hcp Tc [P63/mmc] was studied in DFT-PBEsol, where its unit cell volume equals 27.94 Å³, its number of atoms in the cell equals 2 and its volume per atom equals 13.97 Å³.
cubic calcium metagermanate perovskite was studied in PET-MAD-S 1.6 (machine-learned potential), where its conventional cell volume equals 52.17 Å³ and its number of formula units Z equals 1.
Cr4AsP3 [Pmm2] was studied in DFT-r2SCAN, where its cell volume V equals 120.2 Å³, its number of atoms in the cell equals 8 and its volume per atom equals 15.02 Å³.
Within DFT-PBE, ordered TiNb0.5Ta0.5Si2 [Pmmm] is found to have a volume of the unit cell of 122.7 Å³ and a number of atoms in the cell of 8.
Within DFT-PBE, indium orthoniobate (InNbO4) [Pban] is found to have a conventional cell volume (Z = 2) of 143.1 Å³.
Within DFT-r2SCAN, Li2MoO4 [Fd-3m] is found to have a volume of the unit cell (Z = 8) of 595.3 Å³.
Within r²SCAN+rVV10, Ta3S4 [P3m1] is found to have a cell volume (7 atoms) of 118.4 Å³.
TiWMo2Si8 [P4/mmm] was studied in r²SCAN+SOC, where its cell volume V (12 atoms) equals 162.2 Å³.
Within SCAN, GaB3P4 [P-43m] is found to have a volume of the unit cell of 108.5 Å³ and a number of formula units Z of 1.
CaPtSi [P2_13] was studied in DFT-r2SCAN, where its unit cell volume equals 255.4 Å³, its number of atoms in the cell equals 12 and its volume per atom equals 21.28 Å³.
orthorhombic thallous fluoride [Pbcm] was studied in rev-vdW-DF2, where its volume of the conventional unit cell (Z = 4) equals 172.3 Å³ and its volume per atom equals 21.54 Å³.
Within DFT-r2SCAN, Y2IrGeSi [C2/m] is found to have a unit cell volume of 399.6 Å³ and a number of formula units Z of 4.
Ca2InIO6 [R3] was studied in LC-ωPBE, where its conventional cell volume (hexagonal axes, Z = 3) equals 460.5 Å³.
Within PET-OMat-S (machine-learned potential), ordered Sr0.5Ca1.5Au3Ag [F222] is found to have a volume of the conventional unit cell (48 atoms) of 1156 Å³.
Pd2Nb5Mo2N6 [P3m1] was studied in r²SCAN+rVV10, where its unit cell volume equals 174.1 Å³ and its number of atoms in the cell equals 15.
Within PET-OMat-S (machine-learned potential), Cs2Rh2NiS4 [Fmmm] is found to have a volume of the conventional unit cell of 948.4 Å³, a number of atoms in the cell of 36 and a volume per atom of 26.34 Å³.